DFT results

tetragonal AuInTe<sub>2</sub>(110) surface (#121), slab: large by RPBE (remark: relaxed again to a c axis 10% longer than its try's) => ΔE<sub>ads</sub>(COOH) at the RPBE level 0.30 eV, ΔE<sub>ads</sub>(HCOO) at the RPBE level -0.34 eV, E<sub>ads</sub>(COOH) − E<sub>ads</sub>(HCOO) (RPBE) 0.639 eV